Calculated properties

Sn2SiGe (space group P-4m2) / r²SCAN (remark: doubtful: it includes the strain energy of another functional's geometry) / energy of mixing ΔE$_{mix}$ (reference states: SiGe$_{3}$ and Sn$_{3}$Si, both in space group P$\bar{4}$m2): 14.37 meV/atom